First-principles data

DFT-LDA run on HfS3Se7Zr4 in P3m1 (remark: doubtful: it includes the strain energy of another functional's geometry) finished: formation enthalpy = -1.4 eV/atom
GGA-PBEsol run on AuHfIr2Mg2 in P4/mmm finished: formation enthalpy = -0.7 eV/atom
r2SCAN meta-GGA run on AsS2SbSc4 in R-3m, 2 + 2 superlattice finished: formation enthalpy = -1.7 eV/atom
r2SCAN meta-GGA run on Sr2RuO5 in P21/c finished: formation enthalpy = -2.1 eV/atom
r2SCAN meta-GGA run on Nb2O6SrTa2 in P4/mmm finished: formation enthalpy = -2.7 eV/atom
r2SCAN meta-GGA run on La3Ag3Al2 in Pm finished: formation enthalpy = -0.4 eV/atom
r2SCAN meta-GGA run on MgLa3O in Pm-3m finished: formation enthalpy = -1.3 eV/atom
r²SCAN+U+rVV10 run on Cl10Cs4Mn3 in I4/mmm finished: formation enthalpy = -2.0 eV/atom
BEEF-vdW run on MoP2Si2Ta in P4mm finished: formation enthalpy = -0.5 eV/atom
PET-OMat-S (machine-learned potential) run on Fe3RhTa4 in P4/mmm finished: formation enthalpy = -0.2 eV/atom
r²SCAN+rVV10 run on C12H2F8N2S4 in P2_1/c finished: formation enthalpy = -0.5 eV/atom
r²SCAN+U run on GeNiO3 in Pmma finished: formation enthalpy = -1.6 eV/atom
GGA-PBEsol run on Nb2B in R3m finished: formation enthalpy = -0.3 eV/atom
GGA-PBEsol run on MoNbSe4 in P-3m1 (remark: doubtful: it includes the strain energy of another functional's geometry) finished: formation enthalpy = -0.8 eV/atom
vdW-DF3-opt2 run on AgAu2 in I4/mmm (remark: doubtful: it includes the strain energy of another functional's geometry) finished: formation enthalpy = 0.0 eV/atom
MACE-MPA-0 (machine-learned potential) run on Ge2MoSi4Ta2 in C2 finished: formation enthalpy = -0.4 eV/atom
GGA-PBEsol run on Al2SeY2 in R-3m finished: formation enthalpy = -1.0 eV/atom
MACE-MPA-0 (machine-learned potential) run on Co4Hf3V in P4/mmm finished: formation enthalpy = -0.3 eV/atom
vdW-DF-cx run on TaBSe in R-3m finished: formation enthalpy = -0.8 eV/atom
r2SCAN meta-GGA run on VWMo2 in Fm-3m finished: formation enthalpy = -0.1 eV/atom
r2SCAN meta-GGA run on NNiPU in P4/nmm finished: formation enthalpy = -1.3 eV/atom
r²SCAN+rVV10 run on C2H3CuN4 in P2_1/c finished: formation enthalpy = 0.0 eV/atom
HSE06 hybrid DFT run on O7Pb2SnZr in C2 finished: formation enthalpy = -1.5 eV/atom
optB88-vdW run on zincblende SZn finished: formation enthalpy = -0.9 eV/atom; vs experimental value: formation enthalpy = -203 kJ/mol, or -1.05 eV/atom (β)
r²SCAN+rVV10 run on SbSeTe in C2/m finished: formation enthalpy = -0.2 eV/atom
r2SCAN meta-GGA run on AgF6V in C2/m finished: formation enthalpy = -2.5 eV/atom
mBEEF run on CoCuTi in I4mm (remark: doubtful: it includes the strain energy of another functional's geometry) finished: formation enthalpy = -0.3 eV/atom
HSE06 hybrid DFT run on BaO6SrZr2 in I4mm finished: formation enthalpy = -3.4 eV/atom
r²SCAN+rVV10 run on Ba3In2Te4 in P-3m1 finished: formation enthalpy = -1.5 eV/atom
r2SCAN meta-GGA run on thiospinel Cr4CuFeS8 finished: formation enthalpy = -0.9 eV/atom
r2SCAN meta-GGA run on Re3Si5Tm2 in P4/mnc finished: formation enthalpy = -0.6 eV/atom
r²SCAN+rVV10 run on AuK2Se6U2 in C2/m finished: formation enthalpy = -1.2 eV/atom